DFT results

compound	symmetry	method	cell volume (Z = 2) [Å³]	volume per atom [Å³]
Zr2InC MAX phase	P63/mmc	DFT-PBEsol	143.5	17.94